Computed values

With r²SCAN+U, we obtain for UPbTl2Br8 (P-1) an effective density of valence states at 300 K of 1.8e+20 per cm³, a distance to the next valence band of its spin of 0.01 eV and a distance to the valence top of the other spin of 0.05 eV. With DFT-r2SCAN, we obtain for BaCuV2O7 (Pnma) an effective density of valence states at 300 K of 1.6e+21 per cm³, a distance to the next valence band of its spin of 0.00 eV and a distance to the valence top of the other spin of 0.18 eV. With r²SCAN+U, we obtain for sarcopside-type Ni3P2O8 an effective density of valence states at 300 K of 4e+20 per cm³, a distance to the next valence band of its spin of 0.00 eV and a distance to the valence top of the other spin of 0.25 eV. Calculations on Cs3Ba(AsO4)2 (C2/m) with DFT-r2SCAN yield an effective density of valence states at 300 K of 9.7e+20 per cm³, a distance to the next valence band of its spin of 0.00 eV and a distance to the valence top of the other spin of 0.08 eV. Calculations on CrGdO4 (I4122) with r²SCAN+U yield an effective density of valence states at 300 K of 6.3e+20 per cm³, a distance to the next valence band of its spin of 0.00 eV and a distance to the valence top of the other spin of 2.14 eV. With DFT-r2SCAN, we obtain for PuYO2Te (I4mm) an effective density of valence states at 300 K of 8.1e+20 per cm³, a distance to the next valence band of its spin of 0.28 eV and a distance to the valence top of the other spin of 1.02 eV. Calculations on orthorhombic MnHoO3 with r²SCAN+U yield an effective density of valence states at 300 K of 1.1e+20 per cm³, a distance to the next valence band of its spin of 0.56 eV and a distance to the valence top of the other spin of 1.72 eV. Calculations on C17H15N2O2 (Cc) with r²SCAN+rVV10 yield an effective density of valence states at 300 K of 2.7e+20 per cm³, a distance to the next valence band of its spin of 0.00 eV and a distance to the valence top of the other spin of 0.92 eV. With DFT-r2SCAN, we obtain for rhombohedral Cr2S3 an effective density of valence states at 300 K of 4.8e+19 per cm³, a distance to the next valence band of its spin of 0.00 eV and a distance to the valence top of the other spin of 0.06 eV. Calculations on hexagonal GdCl3 with DFT-r2SCAN yield an effective density of valence states at 300 K of 3.1e+20 per cm³, a distance to the next valence band of its spin of 0.00 eV and a distance to the valence top of the other spin of 0.00 eV. Calculations on NpYCa2O6 (R3) with DFT-r2SCAN yield an effective density of valence states at 300 K of 1.5e+21 per cm³, a distance to the next valence band of its spin of 0.47 eV and a distance to the valence top of the other spin of 1.95 eV. Calculations on VWO4 (I41md) with r²SCAN+U yield an effective density of valence states at 300 K of 2.8e+20 per cm³, a distance to the next valence band of its spin of 0.00 eV and a distance to the valence top of the other spin of 1.98 eV. With r²SCAN+U, we obtain for UGa2SrBr8 (P2/m) an effective density of valence states at 300 K of 1.4e+20 per cm³, a distance to the next valence band of its spin of 0.24 eV and a distance to the valence top of the other spin of 0.01 eV.